DFT results

We ran r²SCAN on Pd3YSe4 in Pm-3n and found that its density is 7.04 g/cm³, its energy above competing phases is 41 meV/atom, its cohesive energy is 4.21 eV/atom and its states at Fermi level is 0.39 per eV per atom.
We ran r2SCAN+U on Mg24Zn4V3MoO32 in P4/mmm and found that its density is 4.36 g/cm³ and its energy above competing phases is 83 meV/atom.
When bismuth copper oxysulfide in P4/nmm is calculated with r2SCAN+D4, the density is 8.41 g/cm³ and the energy above competing phases is -30 meV/atom.
When amorphous Fe65B24Ni11 is calculated with r²SCAN (remark: a learned potential made the glass), the density is 7.402 g/cm³, the mean coordination is 12.07, the mean bond length is 2.435 Å and the formation energy is 0.002 eV/atom.
We ran r2SCAN+U on Co3C2O10Se2 in C2/m and found that its density is 4.12 g/cm³ and its energy above competing phases is 102 meV/atom.
When tetragonal tungsten bronze Ta4ZrBa3O15 is calculated with r²SCAN, the density is 7.54 g/cm³.
We ran r²SCAN on AuInSb2 in P-4m2 and found that its density is 7.269 g/cm³, its mean distance to the nearest neighbour is 2.725 Å, its lattice constant a is 4.719 Å, its lattice constant c is 11.40 Å and its mean distance from the Au site to its 4 nearest neighbours is 2.662 Å.
When amorphous In93Zn7 oxide is calculated with r2SCAN+rVV10 (remark: a learned potential made the glass), the density is 6.78 g/cm³.